Calculated properties

orthorhombic Si2CN4 (Aea2), substitutional titanium impurity at the carbon site | r2SCAN with HSE06 band edges | transition level above valence band (-1/-2) 4.39 eV | transition level below conduction band (-1/-2) 1.39 eV | transition level above valence band (-2/-3) 5.26 eV | transition level below conduction band (-2/-3) 0.52 eV | transition level above valence band (-3/-4) 5.45 eV | transition level below conduction band (-3/-4) 0.33 eV
GaSe (C2/m), Cl on Se's site, site 4i at 0.04 0 0.33 | r2SCAN+rVV10 with HSE06 band edges | transition level above valence band (+1/-1) 1.52 eV | transition level below conduction band (+1/-1) 0.64 eV
monoclinic Bi6HfO16P2 (C2), substitutional iron impurity at the hafnium site | HSE06 | transition level above valence band (0/-1) 0.70 eV | transition level below conduction band (0/-1) 3.42 eV | transition level above valence band (-1/-2) 2.99 eV | transition level below conduction band (-1/-2) 1.12 eV
chekhovichite (Bi2Te4O11), bismuth interstitial | r2SCAN with HSE06 band edges (remark: further charges may be stable) | transition level above valence band (+1/-1) 2.30 eV | transition level below conduction band (+1/-1) 1.77 eV
Ca6Bi2AsP (P21/c), Bi on As's site | DD-RSH-CAM (remark: further charges may be stable) | transition level above valence band (+2/0) 0.12 eV | transition level below conduction band (+2/0) 1.37 eV
ZnC2O4 (P21/c), interstitial H | r2SCAN with HSE06 band edges | transition level above valence band (+1/-1) 3.19 eV | transition level below conduction band (+1/-1) 1.99 eV
monoclinic C14H14Cl2N4Zn (P21), vacant hydrogen site, position 2a, x/a = 0.35, y/b = 0.9, z/c = 0.86 | r2SCAN+rVV10 with HSE06 band edges (remark: further charges may be stable) | transition level above valence band (+1/0) 2.43 eV | transition level below conduction band (+1/0) 2.85 eV | transition level above valence band (0/-1) 3.16 eV | transition level below conduction band (0/-1) 2.12 eV
tetragonal Sn2ZnBeAs4 (I-4), tin on the zinc site | r2SCAN with HSE06 band edges (remark: further charges may be stable) | transition level above valence band (+2/+1) 1.01 eV | transition level below conduction band (+2/+1) 0.14 eV
21R-SiC, substitutional boron impurity at the carbon site, position 3a, x/a = 0, y/b = 0, z/c = 0.04 | r2SCAN with HSE06 band edges | transition level above valence band (+1/0) 0.40 eV | transition level below conduction band (+1/0) 2.33 eV | transition level above valence band (0/-1) 1.08 eV | transition level below conduction band (0/-1) 1.66 eV [expt.: SiC (6H, P63mc): defect level above the valence band = 0.39 eV (for B, acceptor, thermal ionisation), defect level above the valence band = 700 meV (for B, acceptor)]
monoclinic TaInSr2O6 (C2/m), vacant tantalum site | DD-RSH-CAM (remark: further charges may be stable) | transition level above valence band (+1/-1) 2.51 eV | transition level below conduction band (+1/-1) 4.59 eV | transition level above valence band (-1/-3) 3.15 eV | transition level below conduction band (-1/-3) 3.96 eV
alpha-V2Zn2O7, vacant zinc site | HSE06 | transition level above valence band (+4/+3) 0.06 eV | transition level below conduction band (+4/+3) 3.97 eV | transition level above valence band (+3/+2) 0.13 eV | transition level below conduction band (+3/+2) 3.90 eV | transition level above valence band (+2/+1) 0.46 eV | transition level below conduction band (+2/+1) 3.58 eV
tetragonal ordered Ga0.5Al0.5Sb (P-4m2), vacant antimony site | r2SCAN+rVV10 with HSE06 band edges | transition level above valence band (+1/0) 0.45 eV | transition level below conduction band (+1/0) 0.65 eV | transition level above valence band (0/-1) 0.60 eV | transition level below conduction band (0/-1) 0.50 eV | transition level above valence band (-1/-2) 0.65 eV | transition level below conduction band (-1/-2) 0.45 eV
B-Ta2O5 (C2/c), interstitial Pd | HSE06 (remark: further charges may be stable) | transition level above valence band (+1/0) 2.96 eV | transition level below conduction band (+1/0) 1.74 eV
monoclinic Ga2Cu2SeS3 (C2), vacant copper site | r2SCAN with HSE06 band edges | transition level above valence band (0/-1) 0.07 eV | transition level below conduction band (0/-1) 1.86 eV
rhombohedral CuGeAsS (R3m), substitutional nitrogen impurity at the sulfur site | r2SCAN with HSE06 band edges | transition level above valence band (0/-1) 0.07 eV | transition level below conduction band (0/-1) 0.32 eV
orthorhombic ordered Ga0.5Al0.5N (Pmc21), substitutional silicon impurity at the aluminum site | DD-RSH-CAM | transition level above valence band (+1/0) 4.98 eV | transition level below conduction band (+1/0) 0.04 eV
orthorhombic ordered Mg0.5Zn0.5Se (Pmc21), vacant selenium site, position 2a, x/a = 0, y/b = 0.17, z/c = 0.38 | r2SCAN+rVV10 with HSE06 band edges | transition level above valence band (+2/0) 1.65 eV | transition level below conduction band (+2/0) 1.35 eV | transition level above valence band (0/-1) 2.77 eV | transition level below conduction band (0/-1) 0.23 eV
monoclinic NbS4 (C2/c), substitutional fluorine impurity at the sulfur site, 8f site at (0.23, 0.31, 0.76) | HSE06 (remark: further charges may be stable) | transition level above valence band (0/-1) 0.46 eV | transition level below conduction band (0/-1) 1.15 eV
cubic Rh2ZnSe4 (Fd-3m), substitutional nitrogen impurity at the selenium site | HSE06 | transition level above valence band (+1/-1) 0.40 eV | transition level below conduction band (+1/-1) 0.93 eV
BaNbSbO6 (P-31c), Sb vacancy | HSE06 | transition level above valence band (0/-1) 2.21 eV | transition level below conduction band (0/-1) 2.00 eV | transition level above valence band (-1/-2) 2.82 eV | transition level below conduction band (-1/-2) 1.39 eV | transition level above valence band (-2/-3) 3.29 eV | transition level below conduction band (-2/-3) 0.91 eV
a-Ca10Mg10Si20O60, substitutional copper impurity at the magnesium site, arithmetic mean over sites | HSE06 (remark: this method failed its lab check; a learned potential made the glass; HSE06 spreads holes too much in silica) | transition level above valence band (+1/0) 0.21 eV | transition level below conduction band (+1/0) 5.52 eV | transition level above valence band (0/-1) 3.10 eV | transition level below conduction band (0/-1) 2.64 eV
Hg2Cd3SeS4 (I-4m2), Se vacancy | HSE06 (remark: further charges may be stable) | transition level above valence band (+2/0) 0.83 eV | transition level below conduction band (+2/0) 0.21 eV
rhombohedral YRbO2 (R-3m), substitutional carbon impurity at the oxygen site | r2SCAN with HSE06 band edges (remark: further charges may be stable) | transition level above valence band (+4/0) 2.21 eV | transition level below conduction band (+4/0) 2.95 eV | transition level above valence band (0/-1) 3.47 eV | transition level below conduction band (0/-1) 1.69 eV | transition level above valence band (-1/-2) 4.21 eV | transition level below conduction band (-1/-2) 0.96 eV
1T-ZrS2 (P-3m1), zirconium interstitial | r2SCAN+rVV10 with HSE06 band edges | transition level above valence band (+4/+3) 1.16 eV | transition level below conduction band (+4/+3) 0.52 eV